Simulation summary

Compound	Symmetry	Case	lab value	Theory	Result
Fe2O3	P3m1	-	Fe2O3 (hematite, R-3c): density 5.26 g/cm³ (from specific gravity)	r2SCAN+U	crystal density 4.77 g/cm3; E_compound − E_competing phases 83 meV atom⁻¹
hexagonal CoCu3	No. 187	-	-	DFT (PBE)	total magnetic moment per atom 0.40 μB per atom
hexagonal AlMoC2	No. 187	cell parameters taken from AlNbC2	-	DFT (PBEsol)	intrinsic resistivity at 300 K 23.0 uOhm cm
CsAgF5	P21	-	-	DFT (PBEsol)	volume per atom 19.2 Å³/atom